Simulation summary

AlZnAu$_2$ (P4mm) | r2SCAN meta-GGA | quadrupole coupling size (Al) 8.92 MHz | highest NQR line (Al) 2.68 MHz
Fe2Co3In (C2/m) | BLYP | net magnetic moment 1.57 μB/atom
NaPuCl4 (P4/mmm) | r2SCAN+U | mean Bader charge (Na) 0.90 e | mean Bader charge (Pu) 2.10 e | mean Bader charge (Cl) -0.75 e
HgZnSSe (P63mc) | HSE06 hybrid DFT | formation energy -0.56 eV/atom
In$_8$Au$_3$Sr$_3$ (C2/m) | r2SCAN meta-GGA | bulk modulus 54 GPa
NpCoCsSe$_3$ (Cmcm) | r2SCAN+rVV10 | mean Bader basin volume (Cs) 36.9 Å³ | mean Bader basin volume (Co) 14.6 Å³ | mean Bader basin volume (Np) 20.2 Å³ | mean Bader basin volume (Se) 34.2 Å³
AlB2-type MnB2 (P6/mmm), dilute O solute on B's site | r2SCAN meta-GGA (remark: with a chemical potential of -0.08 eV for the replaced atom) | heat of solution from its element 1.07 eV
CuMnSrAs$_2$ (I-4m2) | r2SCAN meta-GGA | reflectance (450 nm) 35 % | reflectance (550 nm) 32 % | reflectance (633 nm) 29 % | reflectance (650 nm) 28 %
GaN with an a-P$_{0.9}$Y$_{0.1}$O$_{2.4}$ overlayer | r2SCAN with hybrid band edges (remark: a learned potential made the glass) | hole barrier 1.055 eV
amorphous Sn71Ga21In8 oxide | r2SCAN+rVV10 (remark: a learned potential made the glass; this method failed its lab check; its conductivities tend to be low) | Allen-Feldman thermal conductivity (600 K) 0.969 W/(m K)
LaAuZnP2 (P3m1) | r2SCAN meta-GGA | formation energy -0.85 eV/atom
ScTlSe$_2$ (R-3m) | r2SCAN+rVV10 shifted to the HSE06 gap | refractive index at 589 nm (across c) 3.16 | refractive index at 589 nm (along c) 3.36
Ba$_2$PN$_3$ (Cmce) | r2SCAN meta-GGA | mean Bader basin volume (Ba) 23.9 Å³ | mean Bader basin volume (P) 4.1 Å³ | mean Bader basin volume (N) 16.2 Å³
ZnO, Ag–S complex (Ag$_{Zn}$–S$_{O}$) | HSE06 hybrid DFT | binding energy (positive if they attract) (Ag_Zn(0) + S_O(0) → Ag_Zn–S_O(0)) 0.61 eV | binding energy (positive if they attract) (Ag_Zn(-1) + S_O(0) → Ag_Zn–S_O(-1)) 0.18 eV
Bi16SiO19(SO3)7 (P1) | HSE06 hybrid DFT | volume 14.6 Å³/atom
Zn$_2$GeTe$_4$ (I-42m), -1.5% uniaxial strain along [100] | MACE-MPA-0+D3(BJ) (machine-learned potential) | lowest optical phonon at the zone centre (negative if imaginary) 51.25 cm⁻¹
MoFeCa$_2$O$_6$ (C2/m) | r2SCAN+U | formation energy -2.52 eV/atom
TiZr$_2$NaF$_{11}$ (C2/m) | r2SCAN+U | net magnetic moment 0.13 μB/atom
InGaAsN (P3m1) | r2SCAN meta-GGA | lowest optical phonon at the zone centre (negative if imaginary) 28.04 cm⁻¹
HfTi5Pt6 (Cmmm) | r2SCAN meta-GGA | magnetisation 0.010 T | spin polarisation at Fermi level 7 %
Ru2VO7 (P21/c) | r2SCAN+rVV10 | volume 10.3 Å³/atom
PbGe$_2$Cl$_6$ (C2/c) | r2SCAN+rVV10 | energy above hull 66 meV/atom | cohesive energy 3.19 eV/atom | density 3.83 g/cm³ | formation energy with spin-orbit coupling -1.031 eV/atom
sapphire (Al$_2$O$_3$), F–vacancy complex (F$_{O}$–Vac$_{Al}$) | HSE06 hybrid DFT (remark: F_O–v_Al(+3) can rearrange into a lower defect; the host may rearrange around F_O–v_Al(+3); v_Al(+2) can rearrange into a lower defect; the host may rearrange around v_Al(+2); v_Al can rearrange into a lower defect) | binding energy (positive if they attract) (F_O(+1) + v_Al(+2) → F_O–v_Al(+3)) 0.28 eV
HgAgDy (P6$_3$/mmc), no spin | r2SCAN meta-GGA | formation energy -0.42 eV/atom